Calculated properties

| crystal | space group | theory | remark | result |
|---|---|---|---|---|
| Y2La4Pd3Pt3 | I4/mmm | DFT (r2SCAN) | - | volume of the unit cell 560.6 Å³; number of atoms in the cell 24; volume per atom 23.36 Å³ |
| C3NH5Br | P-1, #2 | PET-OMat-S+D3(BJ) (machine-learned potential) | doubtful: it relaxed to a cell whose proportions differ from the given one's by over 8% | unit-cell volume (Z = 2) 209.6 Å³ |
| Hg4Nb3S6 | P-62m, #189 | r2SCAN+rVV10 | - | unit cell volume 260.5 Å³; number of atoms in the cell 13 |
| K2AgNbS4 | Fddd, #70 | DFT (PBE) | - | volume of the unit cell (Z = 8) 1856 Å³ |
| B2 CoFe | Pm-3m, #221 | DFT (PBEsol) | - | unit-cell volume 22.19 Å³; number of atoms in the cell 2 |
| PbHg2Te3 | P-3m1 | mBEEF | - | conventional cell volume (6 atoms) 176.5 Å³ |
| cubic InN | - | DFT (r2SCAN) | - | conventional cell volume (8 atoms) 125.3 Å³ |
| BaCaTi2O6 | Pmm2, #25 | MACE-MPA-0+D3(BJ) (machine-learned potential) | doubtful: it relaxed to a cell whose proportions differ from the given one's by over 8% | unit cell volume 124.0 Å³; number of formula units Z 1 |
| La5S7 | C2/m, #12 | DFT (r2SCAN) | - | unit cell volume (24 atoms) 650.2 Å³ |
| Sc2AgF8 | C2/m, #12 | optB88-vdW | - | unit cell volume 281.9 Å³; number of atoms in the cell 22 |
| K2H2SeS | P1, #1 | DFT (r2SCAN) | - | volume of the unit cell 402.1 Å³; number of formula units Z 2; volume per atom 33.51 Å³ |
| CaAlSiO4F | C2/c, #15 | DFT (r2SCAN) | - | cell volume (32 atoms) 344.3 Å³; volume per atom 10.76 Å³ |